DFT results

1. cubic NbRhSn (space group F-43m, no. 216): DFT-r2SCAN (remark: signs depend on the cell's orientation) piezoelectric stress coefficient (e14) -0.87 C/m²
2. monoclinic N₂O₃Zr₃ (space group Cm, no. 8): DFT-r2SCAN (remark: signs depend on the cell's orientation) piezoelectric stress coefficient (e31) 0.03 C/m², piezoelectric stress coefficient (e32) 0.11 C/m², piezoelectric stress coefficient (e33) 0.28 C/m², piezoelectric stress coefficient (e35) -0.01 C/m²